DFT results

At the r2SCAN meta-GGA level, ZnScAlO4 in Imma shows a mh* along a of 1.3 m_e, a c-axis hole effective mass of 2.0 m_e and an effective hole mass parallel to b of 4.5 m_e.
At the r2SCAN meta-GGA level, Ac2HfN2Se2 in I4/mmm shows an in-plane (ab) hole effective mass of 0.36 m_e and a c-axis hole effective mass of 2.3 m_e.
At the r²SCAN+rVV10 level, CsCdNpS3 in Cmcm shows a c-axis hole effective mass of 0.54 m_e.
At the r²SCAN+U+rVV10 level, RbFeBr3 in P-1 shows a mh* (8° from c) of 48 m_e.
According to r²SCAN+U, Co3OF5 in Pmn2_1 has an effective hole mass parallel to b of 8.8 m_e, a c-axis hole effective mass of 37 m_e and a mh* along a of 48 m_e.
According to r2SCAN meta-GGA, Cs2AmO2F4 in C2/m has an effective hole mass parallel to b of 8.7 m_e.
According to r²SCAN+U, MnSc2UO8 in Cmmm has a c-axis hole effective mass of 1.7 m_e, a mh* along a of 3.1 m_e and an effective hole mass parallel to b of 3.7 m_e.
At the r2SCAN meta-GGA level, Tl2Ni3PtSe6 in P-3m1 shows an in-plane (ab) hole effective mass of 1.2 m_e and a c-axis hole effective mass of 0.31 m_e.